{"formula": "Nb4S3Te5", "sg": "Pm, no. 6", "xc": "vdW-DF-cx", "volume of the unit cell [Å³]": 294.7, "number of formula units Z": 1}